DFT results

Q: What does HISS give for Fr2MoOBr5 (I4mm)?
A: The bulk modulus B is 8 GPa.

Q: What does DFT (r2SCAN) give for Mn1 O8 Sb2 Sn1 (Cmmm) (remark: not the ground state)?
A: The bulk modulus B is 184 GPa.

Task: estimate the r2SCAN+rVV10 result for FeIn2Se4 (iron indium selenide) (I-42m).
Answer: bulk modulus B 36 GPa

Task: estimate the PET-OMat-S (machine-learned potential) result for Sr2Pb intermetallic (Fm-3m).
Answer: bulk modulus B 21 GPa

Q: What does DFT (r2SCAN) give for Mg4RhIrSn2 (P-6m2)?
A: The bulk modulus B is 96 GPa.

Task: estimate the DFT (r2SCAN) result for Ba2 F2 Se2 Zn1 (P-4m2).
Answer: bulk modulus B 53 GPa

Task: estimate the DFT (r2SCAN) result for Sc3Pd2Cu intermetallic (P-3m1).
Answer: bulk modulus B 112 GPa

Task: estimate the DFT (PBEsol) result for YFe2C2 (yttrium iron carbide) (I4/mmm) (keeping the LaFe2C2 lattice).
Answer: bulk modulus B 110 GPa

Q: What does r2SCAN+rVV10 give for Cs1 Sb1 Te2 (R-3m)?
A: The bulk modulus B is 30 GPa.

Q: What does PET-MAD-S 1.6 (machine-learned potential) give for ZrV2Mo3 intermetallic (Cmmm)?
A: The bulk modulus B is 153 GPa.

Q: What does DFT (r2SCAN) give for Ti2PdZn3 intermetallic (Fmmm)?
A: The bulk modulus B is 122 GPa.

Task: estimate the DFT (r2SCAN) result for Pr2PdSi3 (praseodymium palladium silicide) (P6/mmm).
Answer: bulk modulus B 101 GPa

Task: estimate the r2SCAN+rVV10 result for K2SnTe3 (potassium tin telluride) (Cmce).
Answer: bulk modulus B 19 GPa

Task: estimate the r2SCAN+rVV10 result for P1 Sc2 Si1 (Cmcm).
Answer: bulk modulus B 102 GPa

Task: estimate the DFT (PBEsol) result for C3 Cr1 Si1 Ta1 (P3m1).
Answer: bulk modulus B 209 GPa

Task: estimate the EAM (force field) result for CoCuPtAl2 (Pmm2) (1 + 1 superlattice) (remark: doubtful: it relaxed to a cell whose proportions differ from the given one's by over 8%).
Answer: bulk modulus B 118 GPa

Q: What does DFT (r2SCAN) give for MnCoSb2 (manganese cobalt antimonide) (P-3m1)?
A: The bulk modulus B is 88 GPa.

Task: estimate the DFT (r2SCAN) result for NiCu8Zn3 (Pm).
Answer: bulk modulus B 151 GPa

Task: estimate the r2SCAN+rVV10 result for CaHf3S6 (calcium hafnium sulfide) (R-3).
Answer: bulk modulus B 57 GPa

Q: What does r2SCAN+D4 give for BiAuTe3 (bismuth gold telluride) (R3m)?
A: The bulk modulus B is 59 GPa.

Q: What does DFT (r2SCAN) give for Sc3CoRuGa4 intermetallic (P-6)?
A: The bulk modulus B is 113 GPa.

Q: What does rVV10 give for Sc4Te3 (R-3m)?
A: The bulk modulus B is 58 GPa.

Task: estimate the DFT (PBEsol) result for TiRu3 intermetallic (Pm-3m).
Answer: bulk modulus B 274 GPa

Q: What does r2SCAN+U give for F2 In1 Mo1 O1 (P4/mmm)?
A: The bulk modulus B is 110 GPa.